Calculations on Ni6 Sc3 Si2 [Im-3m] with r²SCAN yield a conventional cell volume of 597.1 Å³ and a number of formula units Z of 4.
With r²SCAN, we obtain for iridarsenite (IrAs2) [P2_1/c] a conventional cell volume (12 atoms) of 211.8 Å³.
Calculations on Ga1 H1 Si1 Sr1 [P3m1] with PET-OMAD-S (machine-learned potential) yield a conventional cell volume of 72.16 Å³ and a number of atoms in the cell of 4.
With r2SCAN+rVV10, we obtain for CaMg3O2S2 [C2] a conventional cell volume of 265.0 Å³ and a number of formula units Z of 2.
With DFT-LDA, we obtain for Cu4 La1 Pd1 [F-43m] a conventional cell volume (24 atoms) of 346.3 Å³ and a volume per atom of 14.43 Å³.
Calculations on C1 Ge2 [I-4m2] with rVV10 yield a conventional cell volume of 194.6 Å³, a number of formula units Z of 4 and a volume per atom of 16.22 Å³.
With rev-vdW-DF2, we obtain for ordered Sn0.25Ge0.75Se [Pm] a conventional cell volume of 196.3 Å³, a number of atoms in the cell of 8 and a volume per atom of 24.54 Å³.
With GGA-PBEsol, we obtain for As1 La2 Nb1 O8 [I-4m2] a conventional cell volume of 372.9 Å³ and a number of atoms in the cell of 24.
With HSE, we obtain for Ca1 O1 [Cmmm] a conventional cell volume of 183.6 Å³, a number of atoms in the cell of 12 and a volume per atom of 15.30 Å³.
With PET-OMAD-S (machine-learned potential), we obtain for O2 Sb2 Se1 [Immm] a conventional cell volume (10 atoms) of 203.9 Å³.
Calculations on Mn1 Rh2 Zr3 [P4/mmm] with r²SCAN yield a conventional cell volume (6 atoms) of 108.0 Å³.
Calculations on Br2 C1 Y2 [R-3m] with r2SCAN+D3(BJ) yield a conventional cell volume (hexagonal axes, Z = 3) of 354.7 Å³ and a volume per atom of 23.65 Å³.
With GGA-PBEsol, we obtain for Br1 Cl5 Li2 Sr2 [P1] a conventional cell volume of 246.9 Å³ and a number of formula units Z of 1.
With GGA-PBEsol, we obtain for Cd3ZnO4 [I4/mmm] a conventional cell volume (16 atoms) of 194.8 Å³.
Calculations on NiCo2Pd [P3m1] with GGA-PBEsol yield a conventional cell volume (Z = 1) of 46.46 Å³.
With GGA-PBE, we obtain for TaNi2 [I4/mmm] a conventional cell volume of 79.62 Å³ and a number of formula units Z of 2.
With PET-OMat-S (machine-learned potential), we obtain for B1 AlN a conventional cell volume (8 atoms) of 67.34 Å³.
Calculations on Nb1 Rh2 Ru2 W1 [Imm2] with r²SCAN yield a conventional cell volume of 180.8 Å³ and a number of formula units Z of 2.
With r²SCAN, we obtain for ordered YSb0.2P0.8 [Immm] a conventional cell volume of 486.0 Å³ and a number of atoms in the cell of 20.
Calculations on Si with GGA-PBEsol yield a conventional cell volume (8 atoms) of 160.6 Å³.
Calculations on RbSrCl3 [Pnma] with r2SCAN+rVV10 yield a conventional cell volume (Z = 4) of 652.6 Å³.
With GGA-PBEsol, we obtain for Ge8 Mo3 Ti1 [Pm] a conventional cell volume of 188.1 Å³ and a number of formula units Z of 1.
Calculations on WPt3 [Pm-3n] with PET-OMat-S (machine-learned potential) yield a conventional cell volume of 127.6 Å³ and a number of atoms in the cell of 8.
Calculations on HfV3CN3 [Amm2] with r²SCAN yield a conventional cell volume of 153.1 Å³ and a number of atoms in the cell of 16.
Calculations on C6H6BBrO2 [P-1] with r2SCAN+rVV10 yield a conventional cell volume (32 atoms) of 345.9 Å³.
With HSE, we obtain for Ga2 Mg1 N2 [R-3m] a conventional cell volume (hexagonal axes, 15 atoms) of 174.3 Å³.
Calculations on BeHg3Te3S [Pm] with mBEEF yield a conventional cell volume (Z = 1) of 235.1 Å³.
Calculations on Ge1 Li1 N3 Si1 [Cc] with r²SCAN yield a conventional cell volume of 248.4 Å³, a number of formula units Z of 4 and a volume per atom of 10.35 Å³.
Calculations on C3 Hf4 O1 [Cmmm] with vdW-DF yield a conventional cell volume (16 atoms) of 204.6 Å³ and a volume per atom of 12.79 Å³.
With r²SCAN, we obtain for Cu2 Nd1 O7 Sr2 [I4/mmm] a conventional cell volume (24 atoms) of 290.2 Å³ and a volume per atom of 12.09 Å³.
With r²SCAN, we obtain for Au2 Be3 [I4/mmm] a conventional cell volume of 124.2 Å³ and a number of formula units Z of 2.
Calculations on Fe5 Ni1 Pt4 [Pmmm] with GGA-PBEsol yield a conventional cell volume of 129.4 Å³ and a number of formula units Z of 1.